## Mg2BN2Br (C2/c)
DFT (r2SCAN) results
electron density of states mass: 0.35 m_e
effective density of conduction states at 300 K: 5.3e+18 per cm³
distance to the next conduction band: 2.05 eV
hole mass: 2.0 m_e
hole density of states mass: 3.8 m_e
effective density of valence states at 300 K: 1.9e+20 per cm³

## Mg₂SiGeN₄ (Pc)
LMBJ results
hole mass (harmonic mean over directions): 1.998 m_e

## Cs₂(N₃)I (P4/mbm)
r²SCAN+rVV10 results
energy above hull: 0.0 meV/atom
cohesive energy: 3.68 eV/atom
density: 4.12 g/cm³
formation energy with spin-orbit coupling: -0.774 eV/atom

## Zn2SnGeN4 (Pmn21), (110) surface, ending in Sn over N
DFT (r2SCAN) results
outer atoms move out from slab middle (Sn): -0.19 Å